First-principles data

DFT-r2SCAN run on Ba2RuPtGa6 intermetallic (R-3m) finished: volume-normalized absorption cross section of a small nanosphere in water (400–700 nm) = 14 μm²/μm³, volume-normalized absorption cross section of a small nanosphere in water (700–1350 nm) = 5.9 μm²/μm³